Calculated properties

With r²SCAN+U, we obtain for NpO$_{12}$Pu$_3$Rb$_4$ (space group No. 139) an energy above the convex hull of 52 meV atom⁻¹ and a volumetric mass density of 7.79 g cm⁻³.